DFT results

Within r²SCAN+U, VTa2O6 (P42/mnm) is found to have an electron band mass of 2.20 m_e.

Within DFT (r2SCAN), IrHfCaO6 (P-31c) is found to have an electron band mass of 3.90 m_e.

C22H12S4 (P-1) was studied in r²SCAN+rVV10 (remark: doubtful: the cell isn't fully relaxed), where its electron band mass equals 3.43 m_e.

Al2Se2Te (I41md) was studied in hybrid DFT (HSE06), where its electron band mass equals 0.41 m_e.

Within r²SCAN+U, UMn2CeO8 (I-4) is found to have an electron band mass of 4.60 m_e.

Pa2PbSe6 (P-31m) was studied in r²SCAN+rVV10, where its electron band mass equals 14.00 m_e.

VRbCl6 (C2/m) was studied in r²SCAN+rVV10, where its electron band mass equals 2.90 m_e.

Gd3(BO3)S3 (P-1) was studied in DFT (r2SCAN), where its electron band mass equals 0.77 m_e.

Tl2SeCl2F4 (I4/mmm) was studied in DFT (r2SCAN), where its electron band mass equals 0.95 m_e.

Within vdW-DF2, Al2B4N3P3 (C222) is found to have an electron band mass of 0.27 m_e.

Y3GaAlN5 (R3m) was studied in DFT (r2SCAN), where its electron band mass equals 0.24 m_e.

Within DFT (r2SCAN), CuTl2AsO4 (P21) is found to have an electron band mass of 0.72 m_e.

Within r²SCAN+rVV10, PtCsO2 (Cmcm) is found to have an electron band mass of 13.00 m_e.

C30H22F10N2O4 (P-1) was studied in r²SCAN+rVV10, where its electron band mass equals 16.00 m_e.

Within r²SCAN+rVV10, ordered Mg0.5Cd0.5InCl3 (P4mm) is found to have an electron band mass of 0.39 m_e.

Within r²SCAN+rVV10, CuSmBaSe2S (Cmcm) is found to have an electron band mass of 0.53 m_e.

Bi3AsSe3Te3 (R3m) was studied in r²SCAN+rVV10, where its electron band mass equals 0.12 m_e.

Within r²SCAN+rVV10, C16H11BrN2O3 (P-1) is found to have an electron band mass of 18.00 m_e.

Within DFT (r2SCAN), HfSiC2 (P63mc) is found to have an electron band mass of 0.35 m_e.

RaNH (I4mm) was studied in DFT (r2SCAN), where its electron band mass equals 0.27 m_e.

SnTi2Pb3O9 (Cm) was studied in revTPSS (remark: doubtful), where its electron band mass equals 1.36 m_e.

Within r²SCAN+rVV10, Np2BiTl3S6 (C2/m) is found to have an electron band mass of 0.33 m_e.

Within r²SCAN+rVV10, Al2ScLaO6 (P4/mmm) is found to have an electron band mass of 0.81 m_e.

C20H20Cl4CuN14 (P-1) was studied in r²SCAN+rVV10, where its electron band mass equals 18.00 m_e.

europium thiosilicate (Eu2SiS4) (P21/m) was studied in DFT (r2SCAN), where its electron band mass equals 0.63 m_e.

C10H10O4Te2 (P-1) (under an applied pressure of 0.5 GPa) was studied in SG4 (remark: doubtful), where its electron band mass equals 1.73 m_e.

Within DFT (LDA), Hg3SnS4 (P-43m) ((001) biaxial strain, ε_∥ = +2%, ε_⊥ = 0) is found to have an electron band mass of 0.29 m_e.

C12H16Cd5Cl2N28O2 (P-1) was studied in r²SCAN+rVV10, where its electron band mass equals 2.70 m_e.

KTO (KTaO3) (Pm-3m) (+2% (110) biaxial strain) was studied in GLLB-SC, where its electron band mass equals 0.53 m_e. As measured, unstrained KTaO3 (perovskite, Pm-3m) has an electron mass of 0.8 m_e (density-of-states, Seebeck coefficient).

C10H10Br2N6O2Zn (P21/m) was studied in r²SCAN+rVV10, where its electron band mass equals 3.20 m_e.

SnTlAgCl5F (P1) was studied in optB88-vdW (remark: doubtful), where its electron band mass equals 2.88 m_e.

Ba2LaF7 (P21/c) was studied in DFT (r2SCAN), where its electron band mass equals 23.00 m_e.